Computed values

r2SCAN+rVV10 gives monoclinic Ga3RbCl8 (C2/m, No. 12) an average QTAIM atomic volume of Rb of 28.9 Å3, an average QTAIM atomic volume of Ga of 15.8 Å3 and an average QTAIM atomic volume of Cl of 32.8 Å3.

r²SCAN gives tetragonal RuLaSi (P4/nmm, No. 129) an average QTAIM atomic volume of La of 26.1 Å3, an average QTAIM atomic volume of Ru of 18.7 Å3 and an average QTAIM atomic volume of Si of 20.1 Å3.

r2SCAN+rVV10 predicts that KNp2S4 (P2/m) has an average QTAIM atomic volume of K of 22.2 Å3, an average QTAIM atomic volume of Np of 20.2 Å3 and an average QTAIM atomic volume of S of 33.7 Å3.

r²SCAN gives orthorhombic ZnAuCuPt (Pmmm, No. 47) an average QTAIM atomic volume of Pt of 18.2 Å3, an average QTAIM atomic volume of Cu of 10.8 Å3, an average QTAIM atomic volume of Au of 17.8 Å3 and an average QTAIM atomic volume of Zn of 10.5 Å3.

r²SCAN predicts that trigonal IrPdLiF6 (P-31c, No. 163) has an average QTAIM atomic volume of Li of 2.8 Å3, an average QTAIM atomic volume of Pd of 15.2 Å3, an average QTAIM atomic volume of Ir of 13.7 Å3 and an average QTAIM atomic volume of F of 12.7 Å3.

r²SCAN predicts that CsCaVO4 (P21/m) has an average QTAIM atomic volume of Cs of 36.6 Å3, an average QTAIM atomic volume of Ca of 12.5 Å3, an average QTAIM atomic volume of V of 7.4 Å3 and an average QTAIM atomic volume of O of 17.9 Å3.

r²SCAN predicts that monoclinic Mn2CrV6 (C2/m, No. 12) has an average QTAIM atomic volume of V of 12.1 Å3, an average QTAIM atomic volume of Cr of 13.3 Å3 and an average QTAIM atomic volume of Mn of 14.7 Å3.

r²SCAN predicts that monoclinic Ga4Pt2Ti3 (C2/m, No. 12) has an average QTAIM atomic volume of Ti of 11.0 Å3, an average QTAIM atomic volume of Pt of 22.8 Å3 and an average QTAIM atomic volume of Ga of 15.4 Å3.

r²SCAN gives Ta5Ge3 (I4/mcm) an average QTAIM atomic volume of Ta of 15.7 Å3 and an average QTAIM atomic volume of Ge of 17.8 Å3.

r²SCAN gives CrFe2 (P-3m1) an average QTAIM atomic volume of Cr of 10.9 Å3 and an average QTAIM atomic volume of Fe of 11.7 Å3.

r2SCAN+rVV10 gives monoclinic Pt5NiSe12 (C2/m, No. 12) an average QTAIM atomic volume of Ni of 10.6 Å3, an average QTAIM atomic volume of Pt of 17.6 Å3 and an average QTAIM atomic volume of Se of 23.9 Å3.

r²SCAN gives TiNbSi (P-62m) an average QTAIM atomic volume of Ti of 10.6 Å3, an average QTAIM atomic volume of Nb of 16.8 Å3 and an average QTAIM atomic volume of Si of 20.1 Å3.